Ca2Sb2O5 (Pnma, orthorhombic) by HSE06 -> calculated Eg 2.69 eV
La2Cu3Ga2 (C2/m, monoclinic) by r2SCAN -> ε2^inter(3 eV) 8.6, ε2^inter(5 eV) 7.8